Simulation summary

MoSSe/germanium monosulfide van der Waals heterostructure
functional: r2SCAN+rVV10
binding energy between the layers: 19.1 meV Å⁻²
interlayer distance d: 3.32 Å
interface dipole potential step: -0.0153 eV

antimonene/zirconium nitride bromide van der Waals heterostructure
functional: r2SCAN+rVV10
binding energy between the layers: 11.33 meV Å⁻²
interlayer distance d: 3.696 Å
interface dipole potential step: 0.12 eV